We ran r²SCAN with HSE06 band edges on InAlP2(110) contacted by Sm (remark: this method failed a lab check: a barrier's change between two contacts on one III–V crystal; this method failed a lab check: a barrier's change between two nitrides or other such compounds on Si or Ge; 4f levels left out) and found that its electron barrier is 0.83 eV and its hole barrier is 1.41 eV.